When monoclinic ZrAl$_2$S$_5$ in Cm, monoclinic is calculated with r²SCAN+rVV10, the formation energy is -1.41 eV/atom.
When orthorhombic Au$_2$CuLa in Cmcm, orthorhombic is calculated with HSE06, the formation energy is -0.53 eV/atom.
We ran r²SCAN+U on cubic LaK$_2$Sb$_3$O$_{10}$ in P23, cubic and found that its formation energy is -2.14 eV/atom.
We ran PBEsol on rhombohedral Y$_5$As in R$\bar{3}$m, rhombohedral and found that its formation energy is -0.40 eV/atom.
When rhombohedral V$_3$ZrTi$_4$C$_4$ in R3m, rhombohedral is calculated with r²SCAN+SOC, the formation energy is -0.63 eV/atom.
We ran AM05 on cubic Sn$_7$Pd$_3$ in Im$\bar{3}$m, cubic (remark: doubtful: it includes the strain energy of another functional's geometry) and found that its formation energy is -0.28 eV/atom.
We ran r2SCAN on Ca3LaAu2 in Pmc21 and found that its formation energy is -0.62 eV/atom.
We ran r2SCAN on tetragonal Mg$_8$Ca in I4/mmm, tetragonal and found that its formation energy is 0.00 eV/atom.